Q: What does DFT (r2SCAN) give for monoclinic AgAuP₃ (C2/m, No. 12) (remark: By 300 K the gap moves by over half of itself, which is too much for a theory of second order)?
A: The Fröhlich binding energy for holes is 2 meV and the electron polaron binding energy (Fröhlich model) is 2 meV.

Task: estimate the DFT (r2SCAN) result for trigonal Ag₂GaAlO₄ (P3̄m1, No. 164).
Answer: electron polaron binding energy (Fröhlich model) 56 meV